Simulation summary

SevenNet-0 (machine-learned potential) run on Pd2CoNiO4 (P2/m) finished: conventional cell volume = 95.36 Å³, number of atoms in the cell = 8, volume per atom = 11.92 Å³